When Hg4SiSe6 [Cc] is calculated with r2SCAN+rVV10, the net magnetization is 0.00 μB/atom.
We ran PBE on cubic ScZrZn<sub>2</sub> [#225] and found that its net magnetization is 0.00 μB/atom.
When monoclinic CaMgMnN<sub>2</sub> [#11] is calculated with r²SCAN, the net magnetization is 0.00 μB/atom.
We ran PBE on hexagonal Li<sub>2</sub>Rh<sub>3</sub>Bi<sub>3</sub> [#193] and found that its net magnetization is 0.00 μB/atom.